DFT results

r2SCAN run on BaPt2Zn2 in I4/mmm finished: volume = 20.9 Å³/atom